Calculated properties

* HfTi2PtSe8 (P2/m): rev-vdW-DF2 unit-cell volume (12 atoms) 268.5 Å³
* TaRhGe (Pnma): GGA-PBE conventional cell volume 186.6 Å³, number of formula units Z 4
* AuCu I: GGA-PBEsol conventional cell volume 28.87 Å³, number of atoms in the cell 2, volume per atom 14.44 Å³
* HfTa2C3 (I4/mmm): PET-OMAD-S (machine-learned potential) conventional cell volume (12 atoms) 135.7 Å³, volume per atom 11.31 Å³
* Zr4Tc4Si7 (I4/mmm): r²SCAN cell volume V (60 atoms) 949.2 Å³
* Hg3BiI3 (Pm): r²SCAN conventional cell volume 285.6 Å³, number of formula units Z 1
* V2Se8I (I422): RPBE volume of the conventional unit cell (Z = 4) 1279 Å³
* SbI2Cl7 (P-1): optB86b-vdW conventional cell volume 644.8 Å³, number of formula units Z 2, volume per atom 32.24 Å³
* Ag6CuF12 (R-3): r²SCAN volume of the conventional unit cell (hexagonal axes) 807.7 Å³, number of atoms in the cell 57
* Pd3P (Pnma): PET-MAD-S 1.6 (machine-learned potential) unit cell volume 234.0 Å³, number of formula units Z 4
* GaIn4P2As3 (Imm2): r²SCAN unit cell volume 523.6 Å³, number of atoms in the cell 20
* D022 titanium trialuminide (I4/mmm): r²SCAN volume of the conventional unit cell 125.6 Å³, number of formula units Z 2
* ScLiTe2 (R3m): HSE cell volume V (hexagonal axes) 342.8 Å³, number of atoms in the cell 12
* BiNbTe4 (P-6m2): rev-vdW-DF2 unit cell volume (Z = 1) 188.5 Å³, volume per atom 31.41 Å³
* RaLu2Se2Br4 (P21/m): r²SCAN+rVV10 conventional cell volume (Z = 2) 583.9 Å³, volume per atom 32.44 Å³
* Pt2IrSi3 (P4/mmm): GGA-PBEsol cell volume 83.10 Å³, number of formula units Z 1, volume per atom 13.85 Å³
* Y3Cu4Ga4 (Immm): r²SCAN volume of the unit cell 393.3 Å³, number of atoms in the cell 22, volume per atom 17.88 Å³
* Hf6MnOs5 (Immm): r²SCAN unit cell volume (24 atoms) 404.2 Å³
* CsBaP (F-43m): r²SCAN unit-cell volume (12 atoms) 503.5 Å³
* TaTiSi (I4/mmm): GGA-PBEsol (remark: doubtful: it relaxed to a cell whose proportions differ from the given one's by over 8%) unit cell volume 183.5 Å³, number of formula units Z 4
* Mg5Ag5Ga2 (C2/m): r²SCAN cell volume (Z = 2) 431.0 Å³, volume per atom 17.96 Å³
* Cs3ZnF6 (P-1): r²SCAN unit cell volume 205.9 Å³, number of atoms in the cell 10
* smithsonite (zinc carbonate): r²SCAN cell volume V (hexagonal axes, Z = 6) 280.5 Å³
* ZrHf3O8 (I-42d): GGA-PBE cell volume 690.4 Å³, number of formula units Z 4, volume per atom 14.38 Å³